Computed values

[mBEEF] Li2O2Sr (P-3m1): cell volume = 60.02 Å³, number of atoms in the cell = 5